trigonal Sb$_{2}$Te(0001) on a trigonal BaZnO$_{2}$(0001) substrate
functional: r²SCAN+rVV10
remark: this method failed a lab check: work of separation
ideal work of separation: 0.75 J m⁻²